La2Be2O5 (C2/c) by r²SCAN => number of electrons in occupied 5d states per La atom 1.1, centroid of the occupied La 5d PDOS (E_VBM = 0) -2.52 eV, number of electrons in occupied 4f states per La atom 0.2, centroid of the occupied La 4f PDOS (E_VBM = 0) -1.66 eV, number of electrons in occupied 2p states per O atom 4.9, centroid of the occupied O 2p PDOS (E_VBM = 0) -2.15 eV